Calculated properties

Cs2AgGaCl6 [Fm-3m]; r2SCAN+rVV10; unit-cell volume 1056 Å³; number of atoms in the cell 40